DFT results

Within GGA-PBEsol, KNa₅V₂O₂S₆ [Pna2₁, #33] is found to have an enthalpy of formation of -1.4 eV/atom.

PrCoSnH₂ [P6₃/mmc, #194] was studied in r²SCAN, where its enthalpy of formation equals -0.5 eV/atom.

Within MS2, PbVO₂(SeO₃)F [Pbca, #61] is found to have an enthalpy of formation of -1.7 eV/atom.

Within r²SCAN, GaAl₅ [P3̄m1, #164] is found to have an enthalpy of formation of 0.0 eV/atom.

Within r²SCAN, HfZr₃Ti₃Al [P3m1, #156] is found to have an enthalpy of formation of -0.1 eV/atom.

Within r2SCAN+rVV10, RbPbLaBr6 [P-31c] is found to have an enthalpy of formation of -1.8 eV/atom.

Cd₂ZrSnO₆ [R3, #146] was studied in r²SCAN, where its enthalpy of formation equals -2.2 eV/atom.

Within HSE06, ScTi₃Sb₂P₂ [P3m1, #156] is found to have an enthalpy of formation of -1.1 eV/atom.

Within r2SCAN+rVV10, CoV₂Te₆ [C2/m, #12] is found to have an enthalpy of formation of -0.3 eV/atom.

NbSi [P2₁3, #198] was studied in OFR2 (remark: doubtful: it includes the strain energy of another functional's geometry), where its enthalpy of formation equals -0.5 eV/atom.

B2 YAu was studied in GGA-PBE, where its enthalpy of formation equals -0.9 eV/atom.

Within r2SCAN+rVV10, NdTeF [P4/nmm, #129] is found to have an enthalpy of formation of -2.9 eV/atom.